formula, source, unit cell volume
"(Sr3Sc2O5)Fe2As2 (I4/mmm, Z = 2)", experimental, "444.2 Å³, or 15.87 Å³ per atom"